With HSE06 hybrid DFT, we obtain for Br2HK [R-3m, no. 166] (uniaxially strained by -3.6% along [1-100], zero transverse strain) a calculated smallest direct gap of 5.664 eV, an energy relative to the unstrained cell of 1.652 meV/atom and a uniaxial stress, positive in tension of -0.396 GPa.
With SevenNet-0+D3(BJ) (machine-learned potential), we obtain for AgBa2LiP2 [P-6m2, no. 187] (remark: without LO-TO splitting) a highest zone-center phonon of 351 cm-1.
Calculations on AlCTa2 MAX phase [P63/mmc, no. 194] with r2SCAN meta-GGA yield a mean linear thermal expansion at 300 K of 6.0 ppm/K, a mean linear thermal expansion from 300 to 1000 K of 7.0 ppm/K, a fully quasi harmonic thermal expansion at 300 K of 6.2 ppm/K, an electrons part of thermal expansion of 0.1 ppm/K, a mean Gruneisen parameter at 300 K of 1.55 and a thermal pressure at 300 K of 3.7 MPa/K. As measured, it has a linear thermal expansion coefficient of 8 10⁻⁶/K (211 MAX phase, polycrystal, dilatometry).
Calculations on PtCrPaO6 [P-31c] with r2SCAN meta-GGA yield a formation energy of -2.24 eV/atom.
With r2SCAN meta-GGA, we obtain for Sr4Au3Zn [Pmm2] a volume of 29.9 Å³/atom.
Calculations on Ti4VSiSb2 [I4/mcm] with r2SCAN meta-GGA yield a sizes of spin moments (with spin-orbit coupling, V) of 1.41 μB.
Calculations on Rb2Fe(SO4)2·6H2O [P21/c, no. 14] with r²SCAN+U yield a field gradient Vzz (Rb) of -1.55 ×10²¹ V/m², a field gradient's asymmetry (Rb) of 0.89, a quadrupole coupling size (Rb) of 5.01 MHz, a highest NQR line (Rb) of 2.82 MHz, a field gradient Vzz (Fe) of 17.4 ×10²¹ V/m² and a field gradient's asymmetry (Fe) of 0.25.
Calculations on D019 Fe3Ga (uniaxially strained by +0.8% along [0001]) with GGA-PBEsol yield a mean transverse strain of -0.153 %.
With r2SCAN meta-GGA, we obtain for FePd4Ag [Pmmm] a shear modulus of 42.2 GPa, a Young's modulus of 117 GPa, a Poisson ratio of 0.38, a density of 10.9 g/cm³, a hydrostatic bulk modulus of 163 GPa and a universal anisotropy index of 2.5.
With r2SCAN meta-GGA, we obtain for Ca3IrO6 [R-3, no. 148] a bulk modulus of 115 GPa.
Calculations on holes in HfV2O7 [Pa-3] with r²SCAN with spin–orbit coupling (remark: The holes are so heavy that they may hop rather than move in bands, which the calculation assumes) yield a highest power factor over relaxation time (300 K) of 14 ×10¹⁰ W/(m K² s).
With r2SCAN meta-GGA, we obtain for Ca2MgAu4Al3 [P-4m2] a quadrupole coupling size (Mg) of 3.33 MHz and a highest NQR line (Mg) of 0.998 MHz.